With DFT-r2SCAN, we obtain for orthorhombic LiCm$_{2}$HO$_{3}$ (space group Immm, no. 71) an EFG tensor eigenvalue V$_{zz}$ for Li of -0.30 ×10²¹ V/m², an EFG asymmetry parameter η at the Li site of 0.30, a size of the Li NMR quadrupolar coupling C$_{Q}$ of 0.288 MHz, a highest Li NQR frequency of 0.146 MHz, an EFG tensor eigenvalue V$_{zz}$ for H of 0.27 ×10²¹ V/m² and an EFG asymmetry parameter η at the H site of 0.15.